With HSE06+SOC, we obtain for holes in the valence band of MgZnSi2P4 (I-4, #82) a maximum PF/τ at room temperature with a Seebeck coefficient of at least 100 μV/K in magnitude of 17 ×10¹⁰ W/(m K² s). Calculations on conduction electrons in half-Heusler ScPdSb with r2SCAN+SOC (remark: The undoped crystal's own electrons and holes change the coefficient by 10 μV/K or more up to 10¹⁸ per cm³ at 300 K, up to 10¹⁹ at 600 K and up to 10²⁰ at 900 K, and the second set's often at heavier doping and lower temperature too. Those values, of which some even have their sign reversed, hang on the gap, and on giving electrons and holes the same relaxation time. HSE06 gives these bands a gap of 0.40 eV) yield a peak thermoelectric power factor per relaxation time at room temperature of 21 ×10¹⁰ W/(m K² s), a peak thermoelectric power factor per relaxation time at 600 K of 52 ×10¹⁰ W/(m K² s) and a peak thermoelectric power factor per relaxation time at 900 K of 87 ×10¹⁰ W/(m K² s). Calculations on conduction electrons in PbZrO4 (I41/a, #88) with HSE06+SOC yield a maximum PF/τ at 900 K with a Seebeck coefficient of at least 100 μV/K in magnitude of 13 ×10¹⁰ W/(m K² s). Calculations on holes in AgInTe2 (Pna21) with r2SCAN+SOC (remark: The undoped crystal's own electrons and holes change the coefficient by 10 μV/K or more up to 10¹⁸ per cm³ at 600 K and up to 10¹⁹ at 900 K, and the second set's often at heavier doping and lower temperature too. Those values, of which some even have their sign reversed, hang on the gap, and on giving electrons and holes the same relaxation time. r2SCAN usually makes a gap too narrow. HSE06 gives these bands a gap of 0.85 eV) yield a peak thermoelectric power factor per relaxation time at room temperature of 4.5 ×10¹⁰ W/(m K² s), a peak thermoelectric power factor per relaxation time at 600 K of 13 ×10¹⁰ W/(m K² s) and a peak thermoelectric power factor per relaxation time at 900 K of 21 ×10¹⁰ W/(m K² s). Calculations on holes in the valence band of orthorhombic CaHfO3 (Pnma, #62) with r2SCAN+SOC yield a peak thermoelectric power factor per relaxation time at room temperature of 11 ×10¹⁰ W/(m K² s), a peak thermoelectric power factor per relaxation time at 600 K of 22 ×10¹⁰ W/(m K² s) and a peak thermoelectric power factor per relaxation time at 900 K of 27 ×10¹⁰ W/(m K² s). With HSE06+SOC, we obtain for holes in the valence band of CuIn2PS2 (I-4m2, #119) a peak thermoelectric power factor per relaxation time at room temperature of 14 ×10¹⁰ W/(m K² s), a peak thermoelectric power factor per relaxation time at 600 K of 37 ×10¹⁰ W/(m K² s) and a peak thermoelectric power factor per relaxation time at 900 K of 57 ×10¹⁰ W/(m K² s). With r2SCAN+SOC, we obtain for holes in the valence band of BaIn2O4 (Pnma, #62) a peak thermoelectric power factor per relaxation time at room temperature of 17 ×10¹⁰ W/(m K² s), a peak thermoelectric power factor per relaxation time at 600 K of 19 ×10¹⁰ W/(m K² s) and a peak thermoelectric power factor per relaxation time at 900 K of 18 ×10¹⁰ W/(m K² s). Calculations on holes in Sr2CaV2O8 (R-3m) with HSE06+SOC yield a peak thermoelectric power factor per relaxation time at room temperature of 23 ×10¹⁰ W/(m K² s), a peak thermoelectric power factor per relaxation time at 600 K of 40 ×10¹⁰ W/(m K² s) and a peak thermoelectric power factor per relaxation time at 900 K of 44 ×10¹⁰ W/(m K² s). With HSE06+SOC, we obtain for conduction electrons in In2Ti2O7 (C2/m, #12) a peak thermoelectric power factor per relaxation time at room temperature of 15 ×10¹⁰ W/(m K² s), a peak thermoelectric power factor per relaxation time at 600 K of 33 ×10¹⁰ W/(m K² s) and a peak thermoelectric power factor per relaxation time at 900 K of 45 ×10¹⁰ W/(m K² s). With HSE06+SOC, we obtain for holes in Pb2HgO2Cl2 (C2/m) a peak thermoelectric power factor per relaxation time at room temperature of 4.6 ×10¹⁰ W/(m K² s), a peak thermoelectric power factor per relaxation time at 600 K of 14 ×10¹⁰ W/(m K² s) and a peak thermoelectric power factor per relaxation time at 900 K of 24 ×10¹⁰ W/(m K² s). Calculations on conduction electrons in CdBeSe2 (Pna21, #33) with r2SCAN+SOC yield a peak thermoelectric power factor per relaxation time at room temperature of 1.8 ×10¹⁰ W/(m K² s), a peak thermoelectric power factor per relaxation time at 600 K of 4.7 ×10¹⁰ W/(m K² s) and a peak thermoelectric power factor per relaxation time at 900 K of 8.3 ×10¹⁰ W/(m K² s). With HSE06+SOC, we obtain for conduction electrons in ZnInAlTe3Se (P1, #1) a peak thermoelectric power factor per relaxation time at room temperature of 7.6 ×10¹⁰ W/(m K² s), a peak thermoelectric power factor per relaxation time at 600 K of 23 ×10¹⁰ W/(m K² s) and a peak thermoelectric power factor per relaxation time at 900 K of 39 ×10¹⁰ W/(m K² s). Calculations on holes in the valence band of La3ReO8 (Cmcm, #63) with r2SCAN+SOC yield a peak thermoelectric power factor per relaxation time at room temperature of 15 ×10¹⁰ W/(m K² s), a peak thermoelectric power factor per relaxation time at 600 K of 21 ×10¹⁰ W/(m K² s) and a peak thermoelectric power factor per relaxation time at 900 K of 20 ×10¹⁰ W/(m K² s). Calculations on conduction electrons in MgHg2Te3 (Cmc21, #36) with HSE06+SOC yield a peak thermoelectric power factor per relaxation time at room temperature of 1.1 ×10¹⁰ W/(m K² s), a peak thermoelectric power factor per relaxation time at 600 K of 3.0 ×10¹⁰ W/(m K² s) and a peak thermoelectric power factor per relaxation time at 900 K of 5.4 ×10¹⁰ W/(m K² s). With HSE06+SOC, we obtain for holes in the valence band of Sr2NBr (R-3m, #166) (remark: The holes are so heavy that they may hop rather than move in bands, which the calculation assumes) a peak thermoelectric power factor per relaxation time at room temperature of 15 ×10¹⁰ W/(m K² s), a peak thermoelectric power factor per relaxation time at 600 K of 22 ×10¹⁰ W/(m K² s) and a peak thermoelectric power factor per relaxation time at 900 K of 25 ×10¹⁰ W/(m K² s). Calculations on holes in the valence band of Bi3Mg2Sb3O14 (R-3m, #166) with HSE06+SOC yield a peak thermoelectric power factor per relaxation time at room temperature of 12 ×10¹⁰ W/(m K² s), a peak thermoelectric power factor per relaxation time at 600 K of 16 ×10¹⁰ W/(m K² s) and a peak thermoelectric power factor per relaxation time at 900 K of 17 ×10¹⁰ W/(m K² s). Calculations on conduction electrons in CdZnGe2P4 (I-4, #82) with HSE06+SOC yield a peak thermoelectric power factor per relaxation time at room temperature of 16 ×10¹⁰ W/(m K² s), a peak thermoelectric power factor per relaxation time at 600 K of 55 ×10¹⁰ W/(m K² s) and a peak thermoelectric power factor per relaxation time at 900 K of 93 ×10¹⁰ W/(m K² s). With HSE06+SOC, we obtain for conduction electrons in SbAs3Se6 (P21/m, #11) a peak thermoelectric power factor per relaxation time at room temperature of 6.5 ×10¹⁰ W/(m K² s), a peak thermoelectric power factor per relaxation time at 600 K of 12 ×10¹⁰ W/(m K² s) and a peak thermoelectric power factor per relaxation time at 900 K of 17 ×10¹⁰ W/(m K² s). With HSE06+SOC, we obtain for holes in the valence band of CdGeP2 chalcopyrite a maximum PF/τ at room temperature with a Seebeck coefficient of at least 100 μV/K in magnitude of 8.4 ×10¹⁰ W/(m K² s) and a maximum PF/τ at 600 K with a Seebeck coefficient of at least 100 μV/K in magnitude of 36 ×10¹⁰ W/(m K² s). Calculations on holes in the valence band of clinopyroxene ZnSiO3 with HSE06+SOC yield a peak thermoelectric power factor per relaxation time at room temperature of 14 ×10¹⁰ W/(m K² s), a peak thermoelectric power factor per relaxation time at 600 K of 20 ×10¹⁰ W/(m K² s) and a peak thermoelectric power factor per relaxation time at 900 K of 21 ×10¹⁰ W/(m K² s). Calculations on electrons in AgInGa4Te8 (C2) with r2SCAN+SOC (remark: The undoped crystal's own electrons and holes change the coefficient by 10 μV/K or more up to 10¹⁸ per cm³ at 600 K and up to 10¹⁹ at 900 K, and the second set's often at heavier doping and lower temperature too. Those values hang on the gap, and on giving electrons and holes the same relaxation time. r2SCAN usually makes a gap too narrow. HSE06 gives these bands a gap of 0.75 eV) yield a peak thermoelectric power factor per relaxation time at room temperature of 3.4 ×10¹⁰ W/(m K² s), a peak thermoelectric power factor per relaxation time at 600 K of 9.7 ×10¹⁰ W/(m K² s) and a peak thermoelectric power factor per relaxation time at 900 K of 17 ×10¹⁰ W/(m K² s). Calculations on conduction electrons in Bi2TiO5 (Pnma, #62) with r2SCAN+SOC yield a peak thermoelectric power factor per relaxation time at room temperature of 9.1 ×10¹⁰ W/(m K² s), a peak thermoelectric power factor per relaxation time at 600 K of 15 ×10¹⁰ W/(m K² s) and a peak thermoelectric power factor per relaxation time at 900 K of 17 ×10¹⁰ W/(m K² s). Calculations on conduction electrons in BaPtF (R-3m, #166) with HSE06+SOC yield a peak thermoelectric power factor per relaxation time at room temperature of 2.5 ×10¹⁰ W/(m K² s), a peak thermoelectric power factor per relaxation time at 600 K of 11 ×10¹⁰ W/(m K² s) and a peak thermoelectric power factor per relaxation time at 900 K of 25 ×10¹⁰ W/(m K² s). With HSE06+SOC, we obtain for conduction electrons in Zn4Te3Se (P-43m, #215) a maximum PF/τ at room temperature with a Seebeck coefficient of at least 100 μV/K in magnitude of 2.9 ×10¹⁰ W/(m K² s).